Simulation summary

1. Li5TcO6 [C2/m, no. 12]: DFT (r2SCAN) QTAIM atomic charge q(O) -1.20 e
2. Li4Pd5O12 [C2/c]: DFT (r2SCAN) QTAIM atomic charge q(O) -0.92 e
3. Li3AuO3 [P4_2/mnm, no. 136]: DFT (r2SCAN) QTAIM atomic charge q(O) -1.23 e